r2SCAN predicts that AgAl<sub>7</sub> [Fmmm] has a CIELAB lightness of 93, a colour parameter a* of -1, a b* coordinate in CIELAB colour space of -1 and a chroma C* of 1.

r2SCAN gives MgP<sub>6</sub>Sc<sub>5</sub> [C2/m] a CIELAB lightness of 66, a colour parameter a* of 3, a b* coordinate in CIELAB colour space of 0.00 and a chroma C* of 4.

r2SCAN predicts that Al<sub>2</sub>BaMgSn [Imm2] has a CIELAB lightness of 79, a colour parameter a* of -1, a b* coordinate in CIELAB colour space of -3 and a chroma C* of 3.

r2SCAN gives Ca<sub>3</sub>Pd<sub>4</sub>Zr [P4/mmm] a CIELAB lightness of 81, a colour parameter a* of 3, a b* coordinate in CIELAB colour space of 13 and a chroma C* of 14.

r2SCAN+rVV10 gives As<sub>3</sub>Cd<sub>2</sub>Eu<sub>2</sub> [C2/m] a CIELAB lightness of 67, a colour parameter a* of 0.00, a b* coordinate in CIELAB colour space of -3 and a chroma C* of 3.

r2SCAN predicts that BaSr<sub>5</sub>Zn<sub>6</sub> [Cmmm] has a CIELAB lightness of 83, a colour parameter a* of -1, a b* coordinate in CIELAB colour space of 0.00 and a chroma C* of 1.

r2SCAN predicts that Ti2W [P-3m1] has a CIELAB lightness of 75, a colour parameter a* of 4, a b* coordinate in CIELAB colour space of 4 and a chroma C* of 5.

r2SCAN gives AsPu [Pm-3m] a CIELAB lightness of 73, a colour parameter a* of 1, a b* coordinate in CIELAB colour space of 13 and a chroma C* of 13.